Computed values

| crystal | functional | result |
|---|---|---|
| I4/mmm Ba4As2O(101) on R3m Ga3PO7(11-20) | r²SCAN+rVV10 | shortest interatomic distance across the interface 2.29 angstrom |
| CaMg2Bi2(0001) [P-3m1] covered by NbO(110) [Pm-3m] | r²SCAN+rVV10 | shortest interatomic distance across the interface 2.01 angstrom; interface dipole barrier -0.641 eV |
| P4/mmm CoPt(101) on Pnma MgB4(001) | r²SCAN+rVV10 | shortest interatomic distance across the interface 2.13 angstrom; interface dipole barrier 0.58 eV |
| Pnma PdSi(111) on Fm-3m ZrO2(111) | r²SCAN+rVV10 | shortest interatomic distance across the interface 1.67 angstrom; interface dipole barrier 0.72 eV |
| MgS(100) [Fm-3m] covered by Al(100) [Fm-3m] | r²SCAN+rVV10 | shortest interatomic distance across the interface 2.52 angstrom; interface dipole barrier 0.405 eV |
| P6/mmm TiB2(10-11) on F-43m TiCoSb(110) | r²SCAN+rVV10 | shortest interatomic distance across the interface 2.16 angstrom; interface dipole barrier 0.52 eV |
| SnSe(010) [Cmcm] covered by MoO2(10-1) [P2_1/c] | r²SCAN+rVV10 | shortest interatomic distance across the interface 2.87 angstrom; interface dipole barrier 0.36 eV |
| BaCu2O2(100) [I4_1/amd] covered by Au(111) [Fm-3m] | r²SCAN+rVV10 | shortest interatomic distance across the interface 2.53 angstrom; interface dipole barrier 1.65 eV |